Calculated properties

compound & space group & theory & result \\
\hline
chalcostibite CuSbS$_2$ & - & r²SCAN+rVV10 & unit cell volume 328.6 Å³; number of atoms in the cell 16 \\
monoclinic Ge2 Mn3 & #12 & r2SCAN meta-GGA & unit cell volume (10 atoms) 163.1 Å³; volume per atom 16.31 Å³ \\
Nb2CoAl8 & P4/mmm & OFR2 & unit cell volume (Z = 1) 167.3 Å³ \\
rhombohedral As1 Br1 Hg2 & #166 & MACE-MPA-0 (machine-learned potential) & unit cell volume (hexagonal axes) 322.2 Å³; number of formula units Z 3 \\